SiTe in R-3m | r²SCAN+D4 | crystal density: 4.97 g/cm3 | D(EF): 0.07 per eV per atom
rock-salt RbCl in Fm-3m | PBE0@PBE | calculated min. direct gap: 7.097 eV [expt.: band gap = 8.2 eV (rocksalt, 80 K, direct, Γ15(3/2)-Γ1 interband threshold, optical absorption)]
Ir2SmCa2 in C2/m | r²SCAN | enthalpy of formation: -0.49 eV per atom
TaHfCN in P3m1 | r²SCAN | resistivity–mean free path product in the basal plane: 33.12 10⁻¹⁶ Ω m² | ρλ along the c-axis: 14.28 10⁻¹⁶ Ω m²
Mg4Ni2SiO8 in I4/mmm | r²SCAN+U | atomic volume: 9.5 A^3/atom
Mo2SF in P-6m2 | GGA-PBE | magnetic moment: 0.00 Bohr magnetons per atom
KSrHfBiO6 in F-43m | GGA-PBEsol | calculated min. direct gap: 1.506 eV
PbIn in I-4m2 | r²SCAN | calculated band gap: 0.00 eV [expt.: PbIn (phase not stated): band gap = 0 eV (a metal, no gap)]
anatase TiO2, +2% (001) biaxial strain | PET-OMat-S (machine-learned potential) | E(ε) − E(0): 8.143 meV per atom | avg. in-plane stress (+ = tension): 5.390 GPa
ordered ZnS0.5Te0.5 in P3m1, at 1 GPa | GGA-PBEsol | calculated band gap: 0.25 eV [expt.: ZnS0.5Te0.5 (alloy) at ambient pressure: band gap = 2.36 eV]
half-Heusler MgLiSb in F-43m | HSE | enthalpy of formation: -0.68 eV per atom
TiGe2O6 in Cmmm | r²SCAN | atomic volume: 9.7 A^3/atom